Simulation summary

When LaNi5In (P63/mmc) is calculated with r²SCAN, the average QTAIM atomic volume of La is 19.2 Å^3, the average QTAIM atomic volume of Ni is 13.3 Å^3 and the average QTAIM atomic volume of In is 18.1 Å^3.
When C₁₅H₁₃N₃OS₂ (P1̄) is calculated with r2SCAN+rVV10, the average QTAIM atomic volume of C is 9.9 Å^3, the average QTAIM atomic volume of H is 6.2 Å^3, the average QTAIM atomic volume of O is 18.6 Å^3, the average QTAIM atomic volume of N is 15.2 Å^3 and the average QTAIM atomic volume of S is 26.6 Å^3.
When Ni₅RhTe₁₂ (C2/m) is calculated with r2SCAN+rVV10, the average QTAIM atomic volume of Ni is 12.3 Å^3, the average QTAIM atomic volume of Rh is 17.7 Å^3 and the average QTAIM atomic volume of Te is 29.0 Å^3.
When Fe₅(PO₄)₄ (P1̄) is calculated with r2SCAN+U, the average QTAIM atomic volume of Fe is 9.6 Å^3, the average QTAIM atomic volume of P is 2.8 Å^3 and the average QTAIM atomic volume of O is 15.1 Å^3.
We ran r²SCAN on Sr₂NiPd₃As₄ (P4̄m2) and found that its average QTAIM atomic volume of Sr is 18.0 Å^3, its average QTAIM atomic volume of Ni is 15.2 Å^3, its average QTAIM atomic volume of Pd is 19.8 Å^3 and its average QTAIM atomic volume of As is 21.0 Å^3.
When Pa₃Ru₂RhGa₃ (P6̄2m) is calculated with r²SCAN, the average QTAIM atomic volume of Pa is 20.5 Å^3, the average QTAIM atomic volume of Ru is 20.3 Å^3, the average QTAIM atomic volume of Rh is 19.5 Å^3 and the average QTAIM atomic volume of Ga is 15.5 Å^3.
We ran r2SCAN+U on Li₅Co₃O₈ (P1) and found that its average QTAIM atomic volume of Li is 2.7 Å^3, its average QTAIM atomic volume of Co is 6.8 Å^3 and its average QTAIM atomic volume of O is 11.6 Å^3.
We ran r²SCAN on BaAg₄Zn₄ (I4/m) and found that its average QTAIM atomic volume of Ba is 31.2 Å^3, its average QTAIM atomic volume of Ag is 21.2 Å^3 and its average QTAIM atomic volume of Zn is 18.7 Å^3.